At the r2SCAN+rVV10 level, CaSr$_3$Po$_4$ (Cmmm) shows a c-axis hole effective mass of 0.58 m₀, a hole effective mass along the b axis of 0.58 m₀ and a hole effective mass along the a axis of 0.59 m₀.

According to r2SCAN+rVV10, Sc3SbTe2 (Immm) has a C11 of 114 GPa, a C12 of 23.4 GPa, a C13 of 65.9 GPa, a C22 of 172 GPa, a C23 of 24.5 GPa and a C33 of 111 GPa.

According to r2SCAN+rVV10, YHBr$_2$ (R3m) has an Y 4d electron count per atom (filled states) of 1.9, a H 1s electron count per atom (filled states) of 1.2, a centre of gravity of the occupied H 1s states with respect to the top of the valence band of -2.30 eV, a Br 4p electron count per atom (filled states) of 5.3 and a centre of gravity of the occupied Br 4p states with respect to the top of the valence band of -2.11 eV.

At the r2SCAN+rVV10 level, a-Si$_{30.2}$Al$_{4.5}$O$_{61.3}$N$_{3.9}$ (remark: a learned potential made the glass) shows a vibrational specific heat (harmonic, T = 500 K) of 0.974 J g⁻¹ K⁻¹ and a vibrational specific heat (harmonic, T = 600 K) of 1.04 J g⁻¹ K⁻¹.

At the DFT (r2SCAN) level, MnAsSe (Pmn2$_1$) shows a V$_{zz}$ at the As nucleus of 27.3 ×10²¹ V/m², an As-site field-gradient asymmetry parameter of 0.01, an As quadrupolar coupling constant C$_Q$ (absolute value) of 205 MHz, a highest ν$_{NQR}$(As) of 103 MHz, a V$_{zz}$ at the Se nucleus of 27.0 ×10²¹ V/m² and a Se-site field-gradient asymmetry parameter of 0.25.

At the DFT-PBEsol level, SnMg3SeTe3 (Pmm2) (remark: without LO-TO splitting) shows a top zone-centre optical mode of 264 cm^-1.

According to r2SCAN + spin-orbit coupling, electrons in the conduction band of orthorhombic yttrium indate has a thermopower at 900 K for a doping level of 1e+18 cm⁻³ of -518 uV/K, a thermopower at 900 K for a doping level of 1e+19 cm⁻³ of -322 uV/K and a thermopower at 900 K for a doping level of 1e+20 cm⁻³ of -143 uV/K.

At the an optimally tuned hybrid (PBE-based, with a spin-orbit correction) level, Hg2SnSe4 (I-4) shows a theoretical lowest direct band gap minus fundamental band gap from the optimally tuned hybrid of 0.00 eV.